Computed values

DFT (PBEsol) gives CaPt2Ga2 (I4/mmm) (wavelength: 633, thickness: 10) a b* of 15, a CIE 1976 a,b chroma of 17, an integrated solar absorptance A$_{sol}$ of an optically flat surface of 31 %, a daylight transmittance at a film thickness of 10 nm of 43 %, a width of the hyperbolic energy window of 0.00 eV and a 633 nm reflectivity contrast between light polarizations of 7 points.